Simulation summary

[r2SCAN+U] CsNpF5 (C2/c): magnetization M = 0.0 μ_B/atom
[DFT-PBEsol] Y3Co2Ga (P4/mmm) (remark: doubtful): magnetization M = 0.2 μ_B/atom
[v2-sregTM] V3HfCN3 (P4/mmm): magnetization M = 0.3 μ_B/atom
[SCAN] Na26Al2P6Te7 (P-3): magnetization M = 0.0 μ_B/atom
[DFT-HSE06] zinc-blende germanium carbide: magnetization M = 0.0 μ_B/atom
[HSE06+D3] Y2TeSe2 (Immm): magnetization M = 0.0 μ_B/atom
[DFT-r2SCAN] HfFeS2 (P-31m) (remark: not the ground state): magnetization M = 0.6 μ_B/atom
[DFT-r2SCAN] Be2CON2 (Pmc21): magnetization M = 0.0 μ_B/atom
[r2SCAN+rVV10] ZnBe4Se5 (P21): magnetization M = 0.0 μ_B/atom
[DFT-r2SCAN] Mn2Co (Cmcm): magnetization M = 0.0 μ_B/atom
[DFT-r2SCAN] Y6CrSi2S14 (P1): magnetization M = 0.0 μ_B/atom
[DFT-r2SCAN] TaMn3 (P3m1): magnetization M = 0.0 μ_B/atom
[DFT-r2SCAN] BaPuF6 (Fm-3m): magnetization M = 0.5 μ_B/atom
[DFT-r2SCAN] FeAu5 (P-62m): magnetization M = 0.6 μ_B/atom
[r2SCAN+rVV10] luzonite Ga0.75Al0.25As (P-43m): magnetization M = 0.0 μ_B/atom
[DFT-r2SCAN] Hf2MoCo3 (P63/mmc): magnetization M = 0.0 μ_B/atom
[DFT-PBEsol] Na3CrBr6 (P-31c): magnetization M = 0.3 μ_B/atom
[DFT-r2SCAN] NaYb(CO3)2 (Pmc21): magnetization M = 0.0 μ_B/atom
[PBEsol+SOC] Rb2RuClBr5 (I4mm), on the lattice of Cs2RuClBr5: magnetization M = 0.2 μ_B/atom
[DFT-r2SCAN] YGaAl (P-6m2): magnetization M = 0.0 μ_B/atom
[r2SCAN+U] Sr2AgPb2FeO6 (Pnc2): magnetization M = 0.0 μ_B/atom
[DFT-r2SCAN] Zr4CoCuAs2 (Pm): magnetization M = 0.0 μ_B/atom
[DFT-r2SCAN] KYCu2O4 (P4/mmm): magnetization M = 0.0 μ_B/atom
[DFT-r2SCAN] α-dicobalt silicide: magnetization M = 0.5 μ_B/atom